Calculations on SrHg₂Sn₂ (space group P2₁/m, No. 11) with r2SCAN meta-GGA yield a volume of the conventional unit cell of 285.9 Å³, a number of formula units Z of 2 and a volume per atom of 28.59 Å³.
With r2SCAN meta-GGA, we obtain for Sc₅Te₃ (space group P6₃/mcm, No. 193) a volume of the conventional unit cell of 363.8 Å³ and a number of formula units Z of 2.
Calculations on Sr₄SnTe₅ (space group Imm2, No. 44) with r2SCAN meta-GGA yield a volume of the conventional unit cell (Z = 2) of 740.6 Å³.
Calculations on Sr₂IrRuFe₂Ge₄ (space group C222, No. 21) with BEEF-vdW yield a volume of the conventional unit cell of 381.9 Å³ and a number of formula units Z of 2.